Task: estimate the r²SCAN+rVV10 result for Ba6IrAu (C2/m).
Answer: hull distance 8 meV atom⁻¹, atomisation energy per atom 3.40 eV per atom, theoretical density 5.05 g cm⁻³ and ΔHf (incl. SOC) -0.289 eV per atom

Task: estimate the DFT (r2SCAN) result for RbCa(CO3)F (P-62m).
Answer: hull distance 0.0 meV atom⁻¹, atomisation energy per atom 5.46 eV per atom and theoretical density 3.16 g cm⁻³